Computed values

Calculations on TiB (titanium monoboride) (space group Pnma, #62) with r2SCAN yield an rms atomic displacement of titanium per Cartesian direction at 298 K of 0.051 Å and an rms atomic displacement of boron per Cartesian direction at 298 K of 0.061 Å. Calculations on AlIn7P8 (space group F-43m, #216) with an optimally tuned hybrid (PBE-based) yield an optimally tuned α_SR of 23.3 % and a second central moment of the Wannier function used in the tuning procedure of 3.67 Å². With r²SCAN+rVV10, we obtain for MoBr6 (space group R-3, #148) (at 2 gigapascals) a lowest optical phonon frequency at Γ (imaginary shown as negative) of 62.72 cm⁻¹. With r2SCAN, we obtain for Ga4Au6La (space group P-6m2, #187) (remark: metallic, and in good metals electrons carry most of the heat) a bulk/shear modulus ratio of 3.98, a longitudinal sound velocity v_L of 3.43 km s⁻¹, a transverse elastic wave velocity v_t of 1.49 km s⁻¹, an average acoustic velocity of 1.68 km s⁻¹, a θ_D of 189 K and a κ_L,min of 0.51 W m-1 K-1. With r2SCAN, we obtain for Zn2IrNi (space group P4/mmm, #123) a G of 83.9 GPa, a Young's modulus (Y) of 221 GPa, a Poisson's ratio of 0.32, a D_calc of 12.5 g cm⁻³, a bulk modulus B of 201 GPa and a universal anisotropy factor A_U of 1.6. Calculations on NiCu3Al2 (space group Cmmm) with EAM (force field) (remark: doubtful: it relaxed to a cell whose proportions differ from the given one's by over 8%) yield a lowest optical phonon frequency at Γ (imaginary shown as negative) of 116.4 cm⁻¹. With r²SCAN+rVV10, we obtain for VAuBaTe3 (space group P2_1/m, #11) a magnetization M of 0.37 Bohr magnetons per atom. With r²SCAN, from the Fermi surface, we obtain for Tm11S14 (space group Cm, #8) an average Drude plasma frequency of 2.56 eV. Calculations on PrKSiS4 (space group P2_1, #4) with r²SCAN+rVV10 yield a hole effective mass along [010] of 0.37 mₑ, a hole effective mass at 34 degrees from the crystallographic a direction of 15 mₑ and a m_h* (34° from c*) of 43 mₑ. With r²SCAN+rVV10, we obtain for C16H16N2O4Se (space group C2/c, #15) an electron density-of-states effective mass of 12 mₑ, an effective conduction band density of states (300 K) of 1e+21 per cm³, an energy separation between the two lowest conduction bands of 0.00 eV, an effective hole mass of 7.0 mₑ, a density of states effective mass of holes of 9.2 mₑ and an effective valence band density of states (300 K) of 7e+20 per cm³. With PBEsol, we obtain for NbZrCN (space group Pmma, #51) a lowest optical phonon frequency at Γ (imaginary shown as negative) of 173.2 cm⁻¹, an electron-phonon coupling parameter of 0.297 and an electron mean free path (EMFP) at 300 K of 11.01 nm. With r²SCAN+rVV10, against HSE06's band edges, we obtain for a P dopant on a S site in anorpiment (arsenious sulfide) (space group P-1, #2) an ionization energy of the deepest defect level, measured from the nearer band edge of 1.28 eV, a donor ionisation energy (E_C − E_D) of 1.84 eV, an acceptor transition level relative to the valence band maximum of 1.35 eV, a classical energy barrier to non-radiative capture at the defect of 0.82 eV and a peak position of the acceptor luminescence band of 1.03 eV. Calculations on ErPrNa2Se4 (space group P2/m, #10) with HSE06 (remark: 4f levels left out) yield a calculated band gap of 2.52 eV. Calculations on Al3GaN3As (space group P3m1, #156) (lattice parameters set to GaAl3N3Sb values) with HISS+SOC yield a density of states within about 0.2 eV of the Fermi energy of 0.078 states/eV per atom. With r2SCAN, we obtain for a neutral B vacancy in VB (vanadium monoboride) (space group Pnma, #62) (supercell of 32 atoms) a greatest distance moved by any host atom of 0.056 Å. With r2SCAN, we obtain for Ni2ScSi (space group P6_3/mmc, #194) a wavelength at the reflectance minimum of 400 nm and a reflectance at the dip of 37 %. Calculations on perite (BiPbO2Cl) (for T = 300 K) with r2SCAN yield a median group speed of heat-carrying modes in the direction of best heat conduction of 1.5 km s⁻¹ and a median lifetime of heat-carrying phonons along the direction of highest thermal conductivity of 8.1 ps. Calculations on C13H8F2O (space group C2/c, #15) with r²SCAN+rVV10 yield an effective mass of electrons along the crystallographic b axis of 4.8 mₑ and an electron effective mass along the c axis of 4.9 mₑ. With PBEsol, we obtain for ZnCoFeSi (space group Pmma, #51) (SL with (m, n) = (2, 2)) an average volume per atom of 10.8 A^3/atom. With r²SCAN+rVV10 with HSE06 band edges, we obtain for P42/mnm RuO2(110) on Fm-3m MgSe(100) (remark: this method failed a lab check: a barrier's change between two metals on one substrate) an electron Schottky barrier of 1.53 eV and a hole Schottky barrier of 1.01 eV. With r²SCAN and r²SCAN+rVV10, we obtain for MgSrBaSb2 (space group Cmc2_1, #36) a refractive index n_a (E ∥ a) of 2.984, a refractive index for polarisation parallel to the b-axis of 2.937 and a refractive index for light polarized along the c axis of 2.915. Calculations on amorphous SiO2/HfO2 with a mixed-oxide dipole layer (75% Sr, 25% In) with r2SCAN (remark: a learned potential made the glass) yield an added thickness of 2.46 Å and an energy per cation relative to the crystalline oxide of -0.773 eV. With r²SCAN+rVV10, we obtain for C2H6Br2S (space group P2_1/c, #14) a slope of E_g versus pressure of -32.7 meV/GPa, a calculated band gap volume deformation potential of 0.37 eV, a calculated logarithmic volume derivative of the minimum direct bandgap of 0.36 eV and a bulk modulus B of 11.2 GPa. Calculations on interstitial H in Ca2NiPtP2 (space group Pmc21) with r2SCAN yield a binding energy E_b of one inserted H atom of -0.14 eV, a volume change on inserting one H atom of 1.3 Å³ and a difference in total cell magnetic moment (with minus without one interstitial H atom) of 0.00 Bohr magnetons.